- CaRuO3 (fit between 3 and 10 K): Sommerfeld coefficient (lab-measured) 84 mJ/(mol K²)
- K: Sommerfeld coefficient (lab-measured) 2.2 mJ/(mol K²)
- Sc (low temperature): Sommerfeld coefficient (lab-measured) 11.3 mJ/(mol K²)
- CeRhSn (ZrNiAl type, low-temperature saturation value of C/T, non-Fermi-liquid regime): Sommerfeld coefficient (lab-measured) 200.1 mJ/(mol K²)
- Nb0.9Mo0.1 (Im-3m, bcc): Sommerfeld coefficient (lab-measured) 5.76 mJ/(mol K²)
- LaB6 (2 to 8 K): Sommerfeld coefficient (lab-measured) 2.303 mJ/(mol K²)
- YbBiPt (F-43m, half-Heusler): Sommerfeld coefficient (lab-measured) 8100 mJ/(mol K²)
- CeSi1.9: Sommerfeld coefficient (lab-measured) 151.1 mJ/(mol K²)
- Rb: Sommerfeld coefficient (lab-measured) 2.42 mJ/(mol K²)
- V: Sommerfeld coefficient (lab-measured) 9.8 mJ/(mol K²)
- Cu: Sommerfeld coefficient (lab-measured) 0.696 mJ/(mol K²)
- UBe13 (unannealed, low-temperature value): Sommerfeld coefficient (lab-measured) 1100 mJ/(mol K²)
- CeRu2Si2 (low-temperature C/T, heavy-electron): Sommerfeld coefficient (lab-measured) 350 mJ/(mol K²)
- C36Cs: Sommerfeld coefficient (lab-measured) 7 mJ/(mol K²)
- Nb (Im-3m, bcc): Sommerfeld coefficient (lab-measured) 7.79 mJ/(mol K²)
- GeTe: Sommerfeld coefficient (lab-measured) 1.32 mJ/(mol K²)